Simulation summary

hexagonal Ag2NbVS4 [P-6m2, No. 187]; r2SCAN; E_hull 16 meV per atom; E_coh per atom 4.46 eV atom⁻¹; Fermi-level density of states 0.06 per eV per atom; Sommerfeld parameter γ from the bare DOS at EF 1.20 mJ/(mol K²); calculated density 5.49 g/cc
Na2PuCuSb2 [Pmc21]; r2SCAN+rVV10; E_hull 56 meV per atom; E_coh per atom 3.19 eV atom⁻¹; Fermi-level density of states 0.16 per eV per atom; Sommerfeld parameter γ from the bare DOS at EF 2.22 mJ/(mol K²); calculated density 6.63 g/cc; E_form (SOC) -0.566 eV atom⁻¹
rhombohedral Ce2SeCl2 [R-3m, No. 166]; r2SCAN+rVV10; E_hull 28 meV per atom; E_coh per atom 5.11 eV atom⁻¹; Fermi-level density of states 0.67 per eV per atom; Sommerfeld parameter γ from the bare DOS at EF 7.85 mJ/(mol K²); calculated density 5.05 g/cc
cubic BaAu4Bi [F-43m, No. 216]; r2SCAN; E_hull 81 meV per atom; E_coh per atom 3.40 eV atom⁻¹; Fermi-level density of states 0.31 per eV per atom; Sommerfeld parameter γ from the bare DOS at EF 4.38 mJ/(mol K²); calculated density 13.59 g/cc; E_form (SOC) -0.400 eV atom⁻¹
orthorhombic MgAg3Sn2 [Cmcm, No. 63]; r2SCAN; E_hull 118 meV per atom; E_coh per atom 2.78 eV atom⁻¹; Fermi-level density of states 0.32 per eV per atom; Sommerfeld parameter γ from the bare DOS at EF 4.50 mJ/(mol K²); calculated density 7.62 g/cc; E_form (SOC) 0.032 eV atom⁻¹
tetragonal GdSbS [P4/nmm, No. 129]; r2SCAN; E_hull 1 meV per atom; E_coh per atom 4.78 eV atom⁻¹; Fermi-level density of states 0.09 per eV per atom; Sommerfeld parameter γ from the bare DOS at EF 0.66 mJ/(mol K²); calculated density 7.09 g/cc; E_form (SOC) -1.608 eV atom⁻¹
monoclinic VNi2PdPt [P21/m, No. 11]; r2SCAN; E_hull 79 meV per atom; E_coh per atom 4.99 eV atom⁻¹; Fermi-level density of states 0.71 per eV per atom; Sommerfeld parameter γ from the bare DOS at EF 8.35 mJ/(mol K²); calculated density 12.15 g/cc; E_form (SOC) -0.238 eV atom⁻¹
orthorhombic Y3Ru [Pnma, No. 62]; r2SCAN; E_hull 0.0 meV per atom; E_coh per atom 4.96 eV atom⁻¹; Fermi-level density of states 0.65 per eV per atom; Sommerfeld parameter γ from the bare DOS at EF 6.16 mJ/(mol K²); calculated density 5.69 g/cc